DFT results

With r2SCAN with HSE06 band edges, we obtain for a vacant gallium site in SrLaGa3O7 (Cmm2, No. 35) (at (0, 0.36, 0.54) on a 4e lattice site) a number of unpaired electrons per defect of charge +3 of 0.00, a number of unpaired electrons per defect of charge +2 of 1, a number of unpaired electrons per defect of charge +1 of 0.00, a number of unpaired electrons per defect of charge 0 of 1, a number of unpaired electrons per defect of charge -1 of 0.00 and a number of unpaired electrons per defect of charge -2 of 1.
With r2SCAN with spin–orbit coupling, we obtain for CB electrons in Rb2LiVO4 (Cmc2_1, No. 36) (remark: The electrons are so heavy that they may hop rather than move in bands, which the calculation assumes) a Seebeck coefficient at 900 K and a carrier concentration of 1e+18 cm⁻³ of -842 uV/K, a Seebeck coefficient at 900 K and a carrier concentration of 1e+19 cm⁻³ of -644 uV/K, a Seebeck coefficient at 900 K and a carrier concentration of 1e+20 cm⁻³ of -445 uV/K and a Seebeck coefficient at 900 K and a carrier concentration of 1e+21 cm⁻³ of -246 uV/K.
Calculations on CB electrons in ZnAlPSe (R3m, No. 160) with r2SCAN with spin–orbit coupling yield a maximum power factor per unit relaxation time (PF/τ) at room temperature of 8.7 ×10¹⁰ W/(m K² s), a maximum power factor per unit relaxation time (PF/τ) at 600 K of 30 ×10¹⁰ W/(m K² s) and a maximum power factor per unit relaxation time (PF/τ) at 900 K of 66 ×10¹⁰ W/(m K² s).
Calculations on MgZn2BeO4 (I-42m, No. 121) (T/K = 600) with r²SCAN yield a heat-carrier mean free path (median) of 27 nm, a median group speed of heat-conducting phonon modes of 3.6 km s⁻¹ and a κ-weighted median phonon relaxation time of 7.1 ps.
Calculations on Ba2MgSi2O7 (barium magnesium disilicate) (C2/c, No. 15) with r²SCAN yield a ratio of bulk modulus to shear modulus of 2.22, a longitudinal sound velocity vL of 5.50 km s⁻¹, a S-wave velocity VS of 2.92 km s⁻¹, a mean sound speed of 3.26 km s⁻¹, a TD of 395 K and a κ_min of 1.0 W/mK.
Calculations on EuOBr (P4/nmm) (+2.4% uniaxial strain along [001]) with HSE06+D3(BJ) yield a net magnetization of 2.00 μB/atom.
With PBEsol+D3, we obtain for cubic cesium lead trichloride a computed bandgap energy of 1.67 eV.
With r²SCAN, we obtain for VFeIrPt (Pmmm, No. 47) an electric field gradient Vzz at V of 0.20 ×10²¹ V/m², a V NQCC (absolute value) of 0.245 MHz, a highest nuclear quadrupole resonance frequency of vanadium of 0.052 MHz and an electric field gradient Vzz at Fe of -1.58 ×10²¹ V/m².